Simulation summary

- Er2Cu(SO4)2(TeO3)2 in P-1: HSE06 (remark: 4f levels left out) calculated smallest direct gap 4.36 eV, calculated E_g (with SOC) 4.33 eV
- chalcopyrite BeCN2 in I-42d: HSE06 calculated smallest direct gap 5.18 eV
- HgNi2I6 in P-31m: r2SCAN+U+rVV10 calculated smallest direct gap 1.69 eV, calculated E_g (with SOC) 1.37 eV
- K4TlBr5 in Immm: r2SCAN+rVV10 calculated smallest direct gap 4.02 eV, calculated E_g (with SOC) 3.50 eV
- ZnBe2O3 in No. 44: HSE06 calculated smallest direct gap 5.18 eV, density 4.43 g/cm^3, formation energy ΔE_cp relative to the most competing phases 69 meV atom⁻¹
- CsRbPb2F6 in No. 38: r2SCAN calculated smallest direct gap 4.16 eV, calculated E_g (with SOC) 3.38 eV
- CsLi2Bi in No. 59: r2SCAN+rVV10 calculated smallest direct gap 0.77 eV
- Ho4GaSbS9 in Aea2: r2SCAN (remark: 4f levels left out) calculated smallest direct gap 2.68 eV, calculated E_g (with SOC) 2.55 eV, calculated minimum vertical band gap in the presence of SOC 2.61 eV